DFT results

| Formula | Symmetry | Theory | Remark | Result |
|---|---|---|---|---|
| Zn(H2PO2)2 | Pmma | HSE06 | - | theoretical E_g (monolayer) 6.28 eV |
| LaS2Br2 | C2/m | HSE06 | - | theoretical E_g (monolayer) 2.56 eV |
| C12H14N4O4Zn | C2/c | r2SCAN+rVV10 | - | theoretical E_g (monolayer) 3.61 eV |
| In2SeS2 | P-3m1 | HSE06 | - | theoretical E_g (monolayer) 1.39 eV |
| TeO2F2 | P4/mmm | HSE06 | The exfoliation energy lies outside the usual range, so it may be wrong | theoretical E_g (monolayer) 2.35 eV |
| C6H5Cl3KNO5Ru | P-1 | r2SCAN+rVV10 | - | theoretical E_g (monolayer) 2.32 eV; theoretical minimum direct band gap of the monolayer 2.32 eV |
| PdSO3 | C2/m | r2SCAN+rVV10 | - | theoretical E_g (monolayer) 0.75 eV |
| intermetallic Sr2NiZn | R3m | r2SCAN+rVV10 | - | theoretical E_g (monolayer) 0.00 eV |